Computed values

| formula | symmetry | functional | theoretical band gap [eV] |
|---|---|---|---|
| orthorhombic Rb₂P₂S₆ | Immm | HSEsol | 2.77 |